Simulation summary

thortveitite-type Y₂Si₂O₇, Si-site Cr (Cr_Si), doped with 16.7% chromium by TASK -> cell spin magnetic moment 2 μB, maximum local spin moment 1.976 μB
OsCl₄ in Cmmm, neutral Cl vacancy (V_Cl) (2-fold site), 30 atoms per supercell by rVV10 -> cell spin magnetic moment 1 μB, maximum local spin moment 1.583 μB
FeB in Cmcm, Ni substituting for Fe, 1 in 12 by DFT-LDA (remark: doubtful: the result may owe much to the strain of another method's geometry) -> cell spin magnetic moment 17.23 μB, maximum local spin moment 1.750 μB
GaAl5N6 in Amm2, neutral N vacancy (site 5 of 6), 48-atom cell by DFT-LDA -> cell spin magnetic moment 1 μB, maximum local spin moment 0.310 μB
scheelite-type LuVO₄, Lu-site Dy (Dy_Lu), 1-in-4 replacement by HLE17 -> cell spin magnetic moment 5 μB, maximum local spin moment 4.665 μB
GaAl₆As₇ in I4̄m2, neutral Al on the As site (Al_As) (site 1 of 4), 28 atoms per supercell by DFT-LDA (remark: doubtful) -> cell spin magnetic moment 0.486 μB, maximum local spin moment 0.157 μB
ordered HfS₀.₂₅Se₁.₇₅ in Pm, neutral Se vacancy (V_Se) (site 3 of 7), 24 atoms per supercell by DFT-LDA (remark: doubtful) -> cell spin magnetic moment 0.444 μB, maximum local spin moment 0.063 μB
Mn₂CoAl in F4̄3m, Al-site Sb (Sb_Al), doped with 25% antimony by WC (remark: doubtful: the moment doesn't fit the electron count, so bands are partly filled on this k-mesh) -> cell spin magnetic moment 27.52 μB, maximum local spin moment 3.050 μB
elpasolite-type K₂LiFeF₆, F-site Br (Br_F), 1-in-24 replacement by DFT (PBEsol) -> cell spin magnetic moment 20 μB, maximum local spin moment 4.027 μB